Simulation summary

1. C26H36NiO4P2 (P-1): r2SCAN+rVV10 hull distance 160 meV atom⁻¹, cohesive energy 4.66 eV per atom, calculated density 1.40 g/cc
2. RbCrSnS4 (Pm): r2SCAN+rVV10 average volume per atom 25.3 A^3/atom